Computed values

Within r²SCAN+rVV10, monoclinic S3TeTl (#12) is found to have a unit cell volume (20 atoms) of 512.6 Å³. Within rigid-ion Morse (force field), SrCa3O4 (Pm-3m) is found to have a unit cell volume of 115.8 Å³ and a number of formula units Z of 1. Within r2SCAN meta-GGA, monoclinic AsSSc4Se2 (#10) is found to have a volume of the conventional unit cell (Z = 1) of 158.2 Å³ and a volume per atom of 19.77 Å³. Within r²SCAN+rVV10, rhombohedral CaIn5N2 (#166) is found to have a unit-cell volume (hexagonal axes, 48 atoms) of 955.7 Å³. orthorhombic lanthanum gallate (#74) was studied in r2SCAN meta-GGA, where its volume of the unit cell equals 235.8 Å³ and its number of formula units Z equals 4. rhombohedral Ge3Si5 (#160) was studied in DFT (PBEsol), where its cell volume (hexagonal axes) equals 514.9 Å³ and its number of formula units Z equals 3. rhombohedral C2CuGaO6 (#148) was studied in DFT (PBEsol), where its unit cell volume (hexagonal axes) equals 280.4 Å³ and its number of atoms in the cell equals 30. triclinic As4Be4GeP2Sb2Si3 (#1) was studied in MACE-MPA-0 (machine-learned potential), where its volume of the conventional unit cell equals 321.4 Å³, its number of formula units Z equals 1 and its volume per atom equals 20.09 Å³. Within HSE06 hybrid DFT, triclinic BH6LiN2 (#1) is found to have a unit cell volume of 86.50 Å³, a number of formula units Z of 1 and a volume per atom of 8.650 Å³. Within SevenNet-0 (machine-learned potential), Hg2BrI (I4mm) is found to have a cell volume (8 atoms) of 306.2 Å³. Within r2SCAN meta-GGA, B1 gallium phosphide is found to have a volume of the unit cell (8 atoms) of 133.8 Å³. Within DFT-LDA, trigonal Ca2SnTe3 (#164) is found to have a unit cell volume of 182.1 Å³ and a number of formula units Z of 1.